With r2SCAN meta-GGA, we obtain for Cu7GaSi2 (I4/mmm) a NN Cu–Si separation of 2.35 angstrom, a first-neighbor distance r(Cu–Cu) of 2.53 angstrom and a NN Cu–Ga separation of 2.53 angstrom.

With r²SCAN+U+rVV10, we obtain for KCu$_2$HfBr$_8$ (P$\bar{1}$) a NN Cu–Br separation of 2.36 angstrom, a NN Hf–Br separation of 2.56 angstrom and a NN K–Br separation of 3.20 angstrom.

With r2SCAN meta-GGA, we obtain for LaYNi$_2$Ge$_2$ (P$\bar{3}$m1) a NN Ni–Ge separation of 2.37 angstrom, a NN Y–Ni separation of 3.03 angstrom and a NN La–Ge separation of 3.21 angstrom.

With r²SCAN+rVV10, we obtain for K(O$_2$)$_4$ (P1) a first-neighbor distance r(O–O) of 1.21 angstrom and a NN K–O separation of 2.73 angstrom.

With r2SCAN meta-GGA, we obtain for K$_3$Tl(SeO$_3$)$_2$ (P$\bar{3}$) a NN Se–O separation of 1.70 angstrom, a NN K–O separation of 2.75 angstrom and a NN Tl–O separation of 2.76 angstrom.

With r2SCAN meta-GGA, we obtain for SrNiGe$_2$ (Cmcm) a NN Ni–Ge separation of 2.38 angstrom and a NN Sr–Ge separation of 3.22 angstrom.

Calculations on Ca2Pd7Si4 (Pmn21) with r2SCAN meta-GGA yield a NN Pd–Si separation of 2.34 angstrom and a NN Ca–Si separation of 3.03 angstrom.

With r²SCAN+rVV10, we obtain for C16H14N3O4Re (P21) a NN H–C separation of 1.08 angstrom, a NN C–O separation of 1.16 angstrom, a NN N–C separation of 1.29 angstrom, a NN N–O separation of 1.38 angstrom and a NN Re–C separation of 1.90 angstrom.

With r2SCAN meta-GGA, we obtain for Sc$_5$TaIr$_6$ (Immm) a NN Ta–Ir separation of 2.71 angstrom and a NN Sc–Ir separation of 2.76 angstrom.

With r2SCAN meta-GGA, we obtain for Rh5Zn4Si (P4/mmm) a NN Rh–Si separation of 2.50 angstrom and a NN Rh–Zn separation of 2.55 angstrom.

Calculations on Zr$_3$CoAs$_2$ (Pnma) with r2SCAN meta-GGA yield a NN Co–As separation of 2.34 angstrom, a NN Zr–Co separation of 2.65 angstrom and a NN Zr–As separation of 2.74 angstrom.

Calculations on Rb$_2$TlVOF$_5$ (I4mm) with r²SCAN+U yield a NN V–O separation of 1.64 angstrom, a NN V–F separation of 1.94 angstrom, a NN Tl–F separation of 2.55 angstrom and a NN Rb–F separation of 3.06 angstrom.

Calculations on FrAgF$_5$ (Immm) with r2SCAN meta-GGA yield a NN Ag–F separation of 1.91 angstrom and a NN Fr–F separation of 3.29 angstrom.

With r²SCAN+rVV10, we obtain for LaGeSb (Cmcm) a first-neighbor distance r(Ge–Ge) of 2.58 angstrom, a first-neighbor distance r(Sb–Sb) of 3.03 angstrom and a NN La–Ge separation of 3.20 angstrom.

Calculations on Ba$_3$Al$_2$UO$_8$ (P$\bar{3}$m1) with r²SCAN+U yield a NN Al–O separation of 1.71 angstrom, a NN U–O separation of 2.25 angstrom and a NN Ba–O separation of 2.36 angstrom.

With r²SCAN+rVV10, we obtain for Rb$_2$PoI$_6$ (I4/m) a NN Po–I separation of 3.00 angstrom and a NN Rb–I separation of 3.77 angstrom.

Calculations on KNa$_2$PO$_2$S$_2$ (C2) with r2SCAN meta-GGA yield a NN P–O separation of 1.53 angstrom, a NN P–S separation of 2.07 angstrom, a NN Na–O separation of 2.24 angstrom and a NN K–O separation of 2.94 angstrom.

Calculations on Ca$_4$Cu$_2$Zn$_3$ (C2/m) with r2SCAN meta-GGA yield a NN Cu–Zn separation of 2.49 angstrom and a NN Ca–Cu separation of 2.93 angstrom.

With r2SCAN meta-GGA, we obtain for Y3Mg3Au2Ga (P-62m) a NN Mg–Ga separation of 2.77 angstrom, a NN Mg–Au separation of 2.92 angstrom and a NN Y–Au separation of 3.07 angstrom.

Calculations on TaNiTe$_2$ (P2$_1$/c) with r²SCAN+rVV10 yield a first-neighbor distance r(Ni–Ni) of 2.48 angstrom, a NN Ni–Te separation of 2.54 angstrom and a NN Ni–Ta separation of 2.64 angstrom.

Calculations on CaAl4O7 (Pmn21) with r2SCAN meta-GGA yield a NN Al–O separation of 1.72 angstrom and a NN Ca–O separation of 2.21 angstrom.

Calculations on LaScGe$_2$O$_7$ (C2) with r2SCAN meta-GGA yield a NN Ge–O separation of 1.73 angstrom, a NN Sc–O separation of 2.07 angstrom and a NN La–O separation of 2.35 angstrom.

With r²SCAN+U, we obtain for K$_4$CuV$_5$O$_{15}$Cl (P4) a NN V–O separation of 1.58 angstrom, a NN Cu–O separation of 1.95 angstrom, a NN Cu–Cl separation of 2.52 angstrom and a NN K–O separation of 2.82 angstrom.

With r2SCAN meta-GGA, we obtain for SnTaSe$_2$ (P6$_3$/mmc) a NN Ta–Se separation of 2.59 angstrom and a NN Sn–Se separation of 2.95 angstrom.

Calculations on ordered Hf$_{1.5}$Zr$_{0.5}$Zn (P4/mmm) with r2SCAN meta-GGA yield a NN Hf–Zn separation of 2.85 angstrom and a NN Hf–Zr separation of 3.14 angstrom.

Calculations on Ca$_3$Ag$_2$Zn (P4/mmm) with r2SCAN meta-GGA yield a NN Ca–Zn separation of 3.16 angstrom and a NN Ca–Ag separation of 3.19 angstrom.

Calculations on Zr2SnSb3 (P-4m2) with r2SCAN meta-GGA yield a NN Sn–Sb separation of 2.88 angstrom and a NN Zr–Sb separation of 3.06 angstrom.

Calculations on Pr$_2$Mn$_3$Cu$_9$As$_7$ (P$\bar{6}$) with r2SCAN meta-GGA yield a NN Cu–As separation of 2.44 angstrom, a NN Mn–As separation of 2.60 angstrom and a NN Pr–As separation of 3.05 angstrom.

Calculations on HfZr$_2$Ir$_3$ (Immm) with r2SCAN meta-GGA yield a NN Hf–Ir separation of 2.71 angstrom and a NN Zr–Ir separation of 2.75 angstrom.

With r²SCAN+rVV10, we obtain for LaAmCl4 (C2/c) a NN Am–Cl separation of 2.95 angstrom and a NN La–Cl separation of 2.95 angstrom.

Calculations on monoclinic EuRb2P2O7 (C2/c) with r2SCAN meta-GGA yield a NN P–O separation of 1.51 angstrom, a NN Eu–O separation of 2.48 angstrom and a NN Rb–O separation of 2.86 angstrom.

Calculations on luberoite (Pt$_5$Se$_4$) with r2SCAN meta-GGA yield a NN Pt–Se separation of 2.44 angstrom.